formula & symmetry & case & theory & harmonic heat capacity C_V at 298 K (r2SCAN) [J/(mol K)] \\
\hline
NaSrYH6 & P3 & - & r2SCAN, harmonic, at constant volume & 112.5 \\
Na2ZnS2 & Ibam & - & r2SCAN, harmonic, at constant volume & 116.5 \\
KNaBa7Al12O24Te & R3m & - & r2SCAN, harmonic, at constant volume & 842 \\
Sc2Ir2GeSi & Pmc2_1 & element: Ge & r2SCAN, harmonic, at constant volume & 136.2 \\
La2Th2TiN5 & Immm & - & r2SCAN, harmonic, at constant volume & 215 \\
Mn8FeGe7N16 & P-4 & - & r2SCAN, harmonic, at constant volume & 582 \\
KAu3Cd4 & P4/mmm & - & r2SCAN, harmonic, at constant volume & 196.0 \\
Be7BO7N & P3m1 & - & r2SCAN, harmonic, at constant volume & 192 \\